- Zr₃S₂Se₄ [No. 146], +1% strain applied along the [0001] axis: GFN1-xTB (tight binding) (remark: doubtful: it relaxed to a cell whose proportions differ from the given one's by over 8%) calculated smallest direct gap 0.197 eV
- Al₃AgAs₂Te₂ [No. 115], under biaxial strain of -0.8% in the (100) plane: PBEsol calculated smallest direct gap 0.770 eV